Simulation summary

[PBEsol+DMFT] MoFePtNi (I-4m2): Sommerfeld constant = 53.28 mJ/(mol K²)
[PBEsol+DMFT] Sc₄PtNi₂Al (R3̄m, #166): Sommerfeld constant = 15.352 mJ/(mol K²)
[PBEsol+DMFT] Hf2ZrNi4Ge2Si2 (Immm): Sommerfeld constant = 4.98 mJ/(mol K²)
[PBEsol+DMFT] Ti₃Co₂Ir₃ (P6̄2m, #189), -3.6% uniaxial deformation along [0001]: Sommerfeld constant = 23.000 mJ/(mol K²)
[PBEsol+DMFT] Ti₂CuAl₃ (Cmmm, #65): Sommerfeld constant = 9.396 mJ/(mol K²)
[PBEsol+DMFT] TiFeCoSn (F4̄3m, #216): Sommerfeld constant = 37.112 mJ/(mol K²)
[PBEsol+DMFT] RhNi₄Al₅ (P4/mmm, #123): Sommerfeld constant = 8.76 mJ/(mol K²)
[PBEsol+DMFT] Rh5Co (P4/mmm): Sommerfeld constant = 36.576 mJ/(mol K²)
[PBEsol+DMFT] TaMnRuGa (F4̄3m, #216): Sommerfeld constant = 19.708 mJ/(mol K²)
[PBEsol+DMFT] W₆NiGa (Pm3̄, #200): Sommerfeld constant = 11.560 mJ/(mol K²)
[PBEsol+DMFT] Ti₂WAl₂Ga (C2/m, #12): Sommerfeld constant = 11.520 mJ/(mol K²)
[PBEsol+DMFT] ZrFe₂Ga (Fm3̄m, #225): Sommerfeld constant = 38.512 mJ/(mol K²)
[PBEsol+DMFT] Y2Pd4AlGa3 (Amm2): Sommerfeld constant = 15.27 mJ/(mol K²)
[PBEsol+DMFT] CoIrPt₈ (P4/m, #83): Sommerfeld constant = 78.97 mJ/(mol K²)
[PBEsol+DMFT] HfNbIr₆ (Fm3̄m, #225): Sommerfeld constant = 10.176 mJ/(mol K²)
[PBEsol+DMFT] Pd4Ni2Pt3 (Fmm2): Sommerfeld constant = 58.797 mJ/(mol K²)